Compound  Symmetry  Functional  Remark  Result
La2CoTiO6  P4/mmm  TPSS  another spin order may be lower  magnetic moment 0.78 μB per formula unit
V5F12  #149  r2SCAN+U  -  total spin moment 7.00 μB/formula unit
Sr7Mg4Cd13As16  #164  r2SCAN+rVV10  -  magnetic moment 0.00 μB/formula unit
TaZn3  #221  revTPSS  -  total spin moment per formula unit 0.00 μB
Fe13Co2Ir  P4/mmm  r²SCAN  another spin order may be lower  net magnetic moment 39.19 μB/formula unit
LiNiGeO4  #63  r²SCAN  another spin order may be lower  net magnetic moment 1.00 μB/formula unit
La2Co9Ni8  #166  r²SCAN  -  net magnetic moment 18.93 μB/formula unit
TlBi4In6GaS18  #6  HSE06+D3  -  net moment 0.00 μB/formula unit